Computed values

| compound | space group | functional | result |
|---|---|---|---|
| orthorhombic Li2GeSe3 | Imm2, #44 | GGA-PBEsol | unit cell volume (12 atoms) 277.6 Å³ |
| monoclinic Co3Dy2Si5 | C2/c, #15 | GGA-PBE | unit cell volume 591.6 Å³; number of atoms in the cell 40; volume per atom 14.79 Å³ |
| B4 magnesium sulfide | - | GGA-PBEsol | unit cell volume (4 atoms) 90.04 Å³ |
| K2Mn(SO4)2·2H2O | P-1 | r2SCAN+D4 | unit cell volume (38 atoms) 441.6 Å³; volume per atom 11.62 Å³ |
| monoclinic Al2NaKS4 | P21, #4 | r2SCAN+rVV10 | unit cell volume 366.6 Å³; number of formula units Z 2; volume per atom 22.91 Å³ |
| Rb2NaBeF6 | Fm-3m | r²SCAN | unit cell volume 543.4 Å³; number of formula units Z 4 |
| orthorhombic SmTe2I | Cmcm, #63 | r2SCAN+rVV10 | unit cell volume (Z = 4) 581.8 Å³ |
| orthorhombic CuCs3FrBr3 | Amm2, #38 | GGA-PBEsol | unit cell volume (Z = 2) 755.4 Å³ |